Computed values

formula	space group	system	method	ΔE_ads(H2O) at the r²SCAN level [eV]	ΔE_ads(NH3) at the r²SCAN level [eV]	r2SCAN adsorption energy difference (H2O minus NH3) [eV]
Ag3Cd (001)	No. 123	slab: large	DFT-r2SCAN	-0.27	-0.38	0.11